First-principles data

r²SCAN predicts that MnPtAl in #194 has a minimal coincident interface area (MCIA) with Si(001) at 2% tolerance of 119 Å² and a strain ε at the optimal simple lattice match with Si(001) of 9.9 %.